Calculated properties

Within DFT-r2SCAN, K₂NaLiS₂ [No. 72] is found to have a formation energy from the elements of -1.34 eV/atom.
Na₂Mn₃PuS₆ [No. 12] was studied in DFT-r2SCAN, where its E_above_hull equals 29 meV per atom, its cohesion energy equals 4.11 eV/atom, its ρ equals 4.61 g/cm³ and its formation energy per atom including spin-orbit coupling equals -1.383 eV/atom.
Ba₈PtO₂ [No. 12] was studied in r2SCAN+rVV10, where its elastic stiffness constant C46 equals 0.0 GPa.
La₂AgBiS₅ [No. 62] was studied in DFT-r2SCAN (remark: without LO-TO splitting), where its highest optical phonon frequency at Γ equals 306 1/cm.